DFT results

Zr$_3$NbSn$_2$C$_2$ (space group P3m1, No. 156) / r2SCAN / computed band gap in the presence of spin-orbit coupling: 0.00 eV
Hf$_2$ZrRh$_3$ (space group P$\bar{3}$m1, No. 164) / r2SCAN / computed band gap in the presence of spin-orbit coupling: 0.00 eV
InSb$_3$F$_{18}$ (space group P$\bar{3}$c1, No. 165) / HSE06 / computed band gap in the presence of spin-orbit coupling: 6.15 eV
Ba$_2$AuAt (space group R$\bar{3}$m, No. 166) / HSE06 / computed band gap in the presence of spin-orbit coupling: 0.21 eV
BaSbF (space group P21/m) / HSE06 / computed band gap in the presence of spin-orbit coupling: 0.00 eV
La2IrPd3In2 (space group P3m1) / r2SCAN / computed band gap in the presence of spin-orbit coupling: 0.00 eV
Y$_5$Bi$_4$P (space group I4/m, No. 87) / HSE06 / computed band gap in the presence of spin-orbit coupling: 0.00 eV
Ag15Be8AuGe8O32 (space group I-4) / HSE06 / computed band gap in the presence of spin-orbit coupling: 1.49 eV / density ρ: 6.51 g/cm³ / formation energy with respect to competing phases: 46 meV atom⁻¹
Eu2MgReO6 (space group P21/c) / r2SCAN / computed band gap in the presence of spin-orbit coupling: 0.00 eV
Pd3Au4Al4 (space group Immm) / r2SCAN / computed band gap in the presence of spin-orbit coupling: 0.00 eV
Pd$_2$PtGe (space group Fmmm, No. 69) / HSE06 / computed band gap in the presence of spin-orbit coupling: 0.00 eV
Ba$_2$CuAu$_6$Ge (space group R$\bar{3}$m, No. 166) / r2SCAN / computed band gap in the presence of spin-orbit coupling: 0.00 eV
Ba$_8$Bi$_3$Sb$_2$ (space group Cmmm, No. 65) / r2SCAN+rVV10 / computed band gap in the presence of spin-orbit coupling: 0.00 eV
CeNi2Sb2 (space group P4/nmm) / r2SCAN / computed band gap in the presence of spin-orbit coupling: 0.00 eV
epsilon-Cu$_3$Sb (space group Pmmn, No. 59) / HSE06 / computed band gap in the presence of spin-orbit coupling: 0.00 eV
SrSn$_6$Bi$_2$ (space group C2/m, No. 12) / r2SCAN+rVV10 / computed band gap in the presence of spin-orbit coupling: 0.00 eV
SrIn$_2$Sn$_6$ (space group Cmmm, No. 65) / r2SCAN / computed band gap in the presence of spin-orbit coupling: 0.00 eV
Hf$_2$Zr$_3$Si$_4$ (space group P2$_1$/c, No. 14) / r2SCAN / computed band gap in the presence of spin-orbit coupling: 0.00 eV
Nb3RhIr2 (space group P4/mmm) / r2SCAN / computed band gap in the presence of spin-orbit coupling: 0.00 eV
WMnP (space group P2$_1$/m, No. 11) / r2SCAN / computed band gap in the presence of spin-orbit coupling: 0.00 eV
MnCuAu$_2$ (space group Pmmn, No. 59) / r2SCAN / computed band gap in the presence of spin-orbit coupling: 0.00 eV
CdSe (space group F$\bar{4}$3m, No. 216) / HSE06 / electronic band gap calculated with SOC: 1.40 eV [observed: band gap 1.7 eV (zincblende, 300 K)]
YAu$_4$Zn$_6$ (space group P$\bar{6}$m2, No. 187) / r2SCAN / computed band gap in the presence of spin-orbit coupling: 0.00 eV
Hf$_2$Fe$_3$Co (space group R$\bar{3}$m, No. 166) / r2SCAN / computed band gap in the presence of spin-orbit coupling: 0.00 eV